{"compound": "tetragonal Co2 La1 Sb2", "space_group": "P4/nmm", "method": "DFT (r2SCAN)", "5d orbital population per La atom (occupied states)": 2.3, "occupied La 5d band center relative to the Fermi level [eV]": -2.64, "4f orbital population per La atom (occupied states)": 0.2, "occupied La 4f band center relative to the Fermi level [eV]": -1.48, "3d orbital population per Co atom (occupied states)": 8.0, "occupied Co 3d band center relative to the Fermi level [eV]": -1.49}
{"compound": "wurtzite zinc monoxide", "system": "Br hopping between interstitial positions, q=-1", "method": "hybrid DFT (HSE06)", "migration energy (E_m) for three-dimensional transport [eV]": 0.93}
{"compound": "PtHg4", "space_group": "Im-3m", "method": "r2SCAN with spin–orbit coupling", "remark": "The undoped crystal's own electrons and holes change the coefficient by 10 μV/K or more up to 10²¹ per cm³ at 300 K, up to 10²¹ at 600 K and up to 10²¹ at 900 K, and the second set's often at heavier doping and lower temperature too. Those values hang on the overlap, and on giving electrons and holes the same relaxation time. HSE06 gives these bands no gap", "intrinsic Seebeck coefficient at 300 K [μV/K]": 18, "intrinsic Seebeck coefficient at 600 K [μV/K]": 32, "intrinsic Seebeck coefficient at 900 K [μV/K]": 39}
{"compound": "YbAu3Ga7", "space_group": "R-3c", "method": "DFT (r2SCAN)", "bandwidth of hyperbolic dispersion [eV]": 0.00, "mean interband ε″ (800–2500 nm)": 51}
{"compound": "rhombohedral Ga1 Pd1 Pt2 Sc4", "space_group": "R-3m", "method": "DFT-PBEsol", "volume [Å3/atom]": 17.6}
{"compound": "orthorhombic Na3 O4 Pa1", "space_group": "Fmmm", "method": "DFT (r2SCAN)", "single-crystal elastic constant C11 [GPa]": 151, "single-crystal elastic constant C12 [GPa]": 41.9, "single-crystal elastic constant C13 [GPa]": 65.6, "single-crystal elastic constant C22 [GPa]": 82.0, "single-crystal elastic constant C23 [GPa]": 35.1, "single-crystal elastic constant C33 [GPa]": 192}
{"compound": "tetragonal Br4 In1 Tl3", "space_group": "I4/mmm", "method": "r2SCAN+rVV10 shifted to the HSE06 gap", "ordinary index n_o at 589 nm (E ⊥ c)": 2.49, "n (E ∥ c, λ = 589 nm)": 2.48}
{"compound": "tetragonal Ag1 F6 Fe1 Rb1", "space_group": "P-421m", "system": "couplings: orders-hse06, transition: Néel, kelvin: 300", "method": "UppASD on a fit to orders in HSE06", "magnon linewidth at the top of the spin-wave spectrum (300 K) [THz]": 7.8, "antiferromagnetic ordering temperature T_N taken for the spin dynamics [K]": 347}
{"compound": "tetragonal Hf1 Ru3 Sc2", "space_group": "P4/mmm", "method": "DFT (r2SCAN)", "lightness (L*)": 73, "a* (CIELAB colour)": -3, "color parameter b*": 4, "chroma (C*_ab)": 6}
{"compound": "orthorhombic tantalum oxide phosphate", "space_group": "Pnma", "system": "Ta vacancy", "method": "r2SCAN with HSE06 band edges", "remark": "further charges may be stable; By its imaginary polar vibration the perfect crystal would distort at 0 K, and these numbers are for the undistorted form", "no-phonon line energy for electron trapping by the defect in charge state -2 [eV]": 2.50, "Franck-Condon shift d_FC for capture of an electron by a center of charge -2 [eV]": 0.86, "mean energy of the phonons coupled to electron capture by a center of charge -2 [meV]": 104, "classical barrier for nonradiative electron capture in the -2 charge state [eV]": 0.78, "PL peak position for radiative electron capture by the -2 charge state [eV]": 1.64, "spectral width of the emission at T = 300 K (e⁻ capture, initial q = -2) [eV]": 0.72}
{"compound": "monoclinic Cu4 Ga2 La3", "space_group": "C2/m", "method": "DFT (r2SCAN)", "imaginary part of the interband dielectric function at 3 eV": 9.8, "imaginary part of the interband dielectric function at 5 eV": 7.2}
{"compound": "F-43m GaSb(110) on I-42d AgAlTe2(110)", "method": "r2SCAN+rVV10 with dielectric-dependent hybrid r2SCAN band edges", "remark": "not checked against measurements", "valence band offset ΔE_v (positive if lower in AgAlTe2) [eV]": 0.96, "conduction band offset ΔE_c (positive if lower in AgAlTe2) [eV]": -0.76}
{"compound": "rhombohedral Bi2 Li4 Sr1", "space_group": "R-3m", "method": "DFT (r2SCAN)", "remark": "without LO-TO splitting", "highest-frequency Γ mode without LO–TO splitting [1/cm]": 364}
{"compound": "LiAlSe2", "space_group": "Pna21", "method": "DFT (r2SCAN)", "single-crystal elastic constant C11 [GPa]": 69.7, "single-crystal elastic constant C12 [GPa]": 31.8, "single-crystal elastic constant C13 [GPa]": 21.5, "single-crystal elastic constant C22 [GPa]": 58.6, "single-crystal elastic constant C23 [GPa]": 24.1, "single-crystal elastic constant C33 [GPa]": 75.8}
{"compound": "EuF3", "space_group": "Pnma", "method": "PBE+D3", "Eu spin moment [Bohr magnetons]": 5.93}
{"compound": "layered perovskite K2La2Ti3O10", "system": "conduction electrons", "method": "HSE06 with spin–orbit coupling", "highest power factor normalised by the relaxation time at 300 K [×10¹⁰ W/(m K² s)]": 3.9, "highest power factor normalised by the relaxation time at 600 K [×10¹⁰ W/(m K² s)]": 7.5, "highest power factor normalised by the relaxation time at 900 K [×10¹⁰ W/(m K² s)]": 11}
{"compound": "orthorhombic strontium tantalum oxynitride", "space_group": "Ima2", "method": "DFT (r2SCAN)", "ΔE_f [eV/atom]": -2.68}
{"compound": "C36H28N2NiO2", "space_group": "P-1", "method": "r2SCAN+rVV10 shifted to the HSE06 gap", "refractive index extrapolated to infinite wavelength": 1.93, "high-frequency dielectric constant": 3.71, "RI at 589 nm": 2.05, "birefringence in the long-wavelength limit": 0.519, "optical birefringence at 589 nm": 0.671, "direct absorption edge (α = 1 μm⁻¹) [eV]": 2.68}
{"compound": "rhombohedral potassium metaniobate", "system": "-3% biaxial strain in the (11-20) plane", "method": "DFT (LDA)", "calculated E_gap [eV]": 1.88}
{"compound": "trigonal Ba1 O6 Os1 Te1", "space_group": "P312", "method": "DFT (r2SCAN)", "volume [Å3/atom]": 15.6}
{"compound": "trigonal Co1 I1 Mg1 O6", "space_group": "P312", "method": "DFT (r2SCAN)", "absolute value of the nuclear quadrupole coupling constant of cobalt [MHz]": 8.44, "highest Co NQR frequency [MHz]": 1.81, "iodine electric field gradient (V_zz) [×10²¹ V/m²]": 4.00, "EFG asymmetry parameter η at the I site": 0.00, "absolute value of the nuclear quadrupole coupling constant of iodine [MHz]": 66.5, "highest I NQR frequency [MHz]": 19.9}
{"compound": "Li2HfF6", "space_group": "P-31m", "system": "Li vacancy", "method": "r2SCAN with HSE06 band edges", "spectral width of the emission at T = 300 K (e⁻ capture, initial q = 0) [eV]": 1.03}
{"compound": "HfNbRu2", "space_group": "P4/mmm", "method": "DFT (r2SCAN)", "unscreened Drude plasma energy [eV]": 5.15, "lowest bare plasma energy over all polarisations [eV]": 4.99, "lowest plasmon energy [eV]": 17.55, "solar absorptance at zero transmittance [%]": 42, "fraction of daylight transmitted by a 10-nm-thick film [%]": 16, "bandwidth of hyperbolic dispersion [eV]": 0.00}
{"compound": "CaAs", "space_group": "F-43m", "method": "MS-PBEl", "ΔE_f [eV/atom]": -0.24}
{"compound": "tetragonal Ba1 La2 O5 Pd1", "space_group": "P4/mbm", "method": "r2SCAN shifted to the HSE06 gap", "ordinary index n_o at 589 nm (E ⊥ c)": 2.20, "n (E ∥ c, λ = 589 nm)": 2.25}
{"compound": "triclinic tetrachloro(2,2'-bipyridine)platinum(IV)", "space_group": "P-1", "method": "r2SCAN+rVV10 shifted to the HSE06 gap", "refractive index extrapolated to infinite wavelength": 1.85, "high-frequency dielectric constant": 3.44, "RI at 589 nm": 1.91, "birefringence in the long-wavelength limit": 0.384, "optical birefringence at 589 nm": 0.438, "reciprocal dispersive power": 19}
{"compound": "LaCrO4", "space_group": "P21/c", "method": "r2SCAN+U", "remark": "without LO-TO splitting", "highest-frequency Γ mode without LO–TO splitting [1/cm]": 864}
{"compound": "triclinic chlorobenzoic acid", "space_group": "P-1", "method": "r2SCAN+rVV10 shifted to the HSE06 gap", "refractive index for 589 nm light polarised at an angle of 30° to the a-axis": 1.52, "n(589 nm) at 45° from c": 1.90, "n (λ = 589 nm, E along another direction 45° from c)": 2.15}
{"compound": "CaF2", "space_group": "Pnma", "measured": "CaF2 (Fm-3m): size of the birefringence 0.0025 (evaporated film, from columnar microstructure, optic axis normal to film); CaF2 (fluorite): refractive index 1.434 (single crystal, average index)", "method": "r2SCAN, of the electrons alone, at long wavelengths", "birefringence δ": 0.004, "RI": 1.527}
{"compound": "orthorhombic C2 Mn4 Pt1 V1", "space_group": "Immm", "method": "optB88-vdW", "remark": "doubtful: it includes the strain energy of another functional's geometry", "ΔE_f [eV/atom]": -0.22}
{"compound": "monoclinic Mg2 Pa1 Se6 Tl3", "space_group": "C2/m", "method": "r2SCAN+rVV10", "ΔE_f [eV/atom]": -1.14}
{"compound": "tetragonal Li2 Mn1 O4 Sn1", "space_group": "I-4m2", "method": "r2SCAN+U shifted to the HSE06 gap", "ordinary index n_o at 589 nm (E ⊥ c)": 1.97, "n (E ∥ c, λ = 589 nm)": 2.01}